Simulation summary

Task: estimate the PBE0 result for C on O's site next to Ca on Hf's site in monoclinic HfO2 (P21/c) (remark: the host may rearrange around C_O–Ca_Hf(+1)).
Answer: double donor level (2+/+) above Ev 3.41 eV and donor level (+/0) above Ev 3.81 eV

Q: What does r²SCAN give for Fe5Ga (Cmmm, orthorhombic)?
A: The d ln M/d ln V is 0.62 and the bulk modulus B is 158 GPa.

Q: What does r²SCAN give for As4Be2SiSn (I-4, tetragonal) (at 300 kelvin)?
A: The median heat-carrier MFP is 330 nm, the median phonon group velocity (heat-carrying modes) is 2.7 km/s and the median phonon lifetime (heat-carrying modes) is 110 ps.

Task: estimate the HSE06 result for catangasite (Ca3Ga3TaSi2O14) (P321, trigonal).
Answer: theoretical minimum direct band gap 5.99 eV, theoretical band gap including spin-orbit coupling 5.87 eV, ρ_calc 4.60 g/cm³ and energy above the convex hull of competing phases -6 meV per atom
When it is measured, the density is 4.63 g/cm³ (langasite type, single crystal, 298 K).